Simulation summary

TlAlTe2 (I-4m2) was studied in DFT (PBE), where its E_form equals -0.4 eV/atom. Within PET-OMAD-S (machine-learned potential), Pb2HgTe3 (P-3m1) is found to have an E_form of -0.2 eV/atom. ZnB2O4 (C2) was studied in r2SCAN+D4, where its E_form equals -2.3 eV/atom. NaMn2SbSe (P4mm) was studied in DFT (r2SCAN), where its E_form equals -0.7 eV/atom. RbScO2 (P6_3/mmc) was studied in DFT (r2SCAN), where its E_form equals -2.9 eV/atom. CsCu2I3 (Cmcm) was studied in DFT (PBE), where its E_form equals -0.6 eV/atom. Within DFT (r2SCAN), double perovskite LiBa2ReO6 is found to have an E_form of -2.6 eV/atom. BaIrB (Cmce) was studied in DFT (r2SCAN), where its E_form equals -0.4 eV/atom. NaCaBO3 (P-62m) was studied in DFT (r2SCAN), where its E_form equals -2.8 eV/atom.